First-principles data

formula; symmetry; system; functional; result; experiment
BaTi2O5; C2/m; -; r²SCAN+rVV10; "density 5.17 g/cm^3; energy relative to the most stable decomposition products 8 meV atom⁻¹; cohesion energy 6.74 eV per atom"; BaTi2O5 (monoclinic, C2): density 5.2 g/cm³ (single crystal)
PoTe2O6; P21/c; -; r²SCAN+D4; "density 7.51 g/cm^3; energy relative to the most stable decomposition products 77 meV atom⁻¹"; -
orthorhombic sodium tin trichloride; No. 33; -; r²SCAN+rVV10; "density 3.18 g/cm^3; energy relative to the most stable decomposition products 8 meV atom⁻¹; cohesion energy 3.29 eV per atom"; -
CaPbTi2O6; Pm; -; r²SCAN+rVV10; "density 6.24 g/cm^3; cohesion energy 6.25 eV per atom"; -
Ba2BeAs2; Ibam; -; r²SCAN; "density 4.99 g/cm^3; cohesion energy 3.82 eV per atom"; -
triclinic nickel diselenide; No. 2; -; r²SCAN+rVV10; "density 6.55 g/cm^3; cohesion energy 3.69 eV per atom; DOS(EF) 0.512 per eV per atom"; NiSe2 (Pa-3): density 6.7948 g/cm³ (300 K)
HfRhPdGa; F-43m; -; r²SCAN; "density 12.03 g/cm^3; energy relative to the most stable decomposition products 74 meV atom⁻¹; cohesion energy 5.49 eV per atom; DOS(EF) 0.59 per eV per atom"; -
phenakite-type AlLiGeO4; -; -; r²SCAN+rVV10; "density 3.41 g/cm^3; energy relative to the most stable decomposition products 13 meV atom⁻¹; cohesion energy 5.51 eV per atom"; -
rhombohedral HfLuAsSe; No. 160; -; r²SCAN; "density 9.94 g/cm^3; energy relative to the most stable decomposition products 185 meV atom⁻¹; cohesion energy 5.42 eV per atom; DOS(EF) 0.44 per eV per atom"; -
LuY3AgAu3; R-3m; no spin; r²SCAN; "density 10.40 g/cm^3; cohesion energy 4.50 eV per atom; DOS(EF) 0.54 per eV per atom"; -
RbIO3; R3m; -; r²SCAN+rVV10; "density 4.80 g/cm^3; energy relative to the most stable decomposition products -122 meV atom⁻¹; cohesion energy 3.23 eV per atom"; density 4.56 g/cm³
trigonal HfAg2F6; No. 164; -; PBE; "density 5.80 g/cm^3; energy relative to the most stable decomposition products 13 meV atom⁻¹; cohesion energy 4.51 eV per atom"; -
hexagonal Ga2CS; No. 194; -; PBEsol; "density 5.877 g/cm^3; mean nearest-neighbor separation 2.271 Å; a 3.274 Å; c 11.17 Å; average nearest-neighbor distance at the 3-coordinate Ga site 2.179 Å"; -
monoclinic ordered K0.5Na0.5PtTe2; No. 8; -; PBE; "density 6.64 g/cm^3; energy relative to the most stable decomposition products 79 meV atom⁻¹; cohesion energy 3.40 eV per atom"; -
hexagonal ZnIr; No. 194; -; r²SCAN; "density 15.44 g/cm^3; cohesion energy 4.50 eV per atom; DOS(EF) 0.39 per eV per atom"; -
monoclinic CdB6O10; No. 5; -; r²SCAN; "density 3.20 g/cm^3; cohesion energy 6.31 eV per atom"; -
monoclinic Ti4C2N; No. 13; -; r²SCAN; "density 4.81 g/cm^3; energy relative to the most stable decomposition products -10 meV atom⁻¹; cohesion energy 6.79 eV per atom; DOS(EF) 0.40 per eV per atom"; -
trigonal SrGe2S2; No. 164; -; r²SCAN; "density 3.70 g/cm^3; energy relative to the most stable decomposition products 67 meV atom⁻¹; DOS(EF) 0.03 per eV per atom"; -
hexagonal Mo2Ta2BP; No. 174; -; r²SCAN; "density 11.96 g/cm^3; energy relative to the most stable decomposition products 49 meV atom⁻¹; cohesion energy 6.74 eV per atom; DOS(EF) 0.32 per eV per atom"; -
cubic RuFeTcTa; No. 216; -; r²SCAN; "density 12.38 g/cm^3; cohesion energy 6.50 eV per atom; DOS(EF) 0.795 per eV per atom"; -
orthorhombic AlNiBO4; No. 74; -; r²SCAN+U; density 4.85 g/cm^3; -
tetragonal Ru4LaCaSi4; No. 123; -; r²SCAN+rVV10; "density 6.71 g/cm^3; energy relative to the most stable decomposition products 4 meV atom⁻¹; cohesion energy 6.10 eV per atom; DOS(EF) 0.44 per eV per atom"; -
orthorhombic InCoSr2O5; No. 46; -; r²SCAN; "density 5.84 g/cm^3; energy relative to the most stable decomposition products 88 meV atom⁻¹; cohesion energy 4.98 eV per atom; DOS(EF) 0.20 per eV per atom"; -
hexagonal IrTe; No. 194; -; r²SCAN; "density 13.10 g/cm^3; energy relative to the most stable decomposition products 333 meV atom⁻¹; cohesion energy 4.62 eV per atom; DOS(EF) 0.48 per eV per atom"; -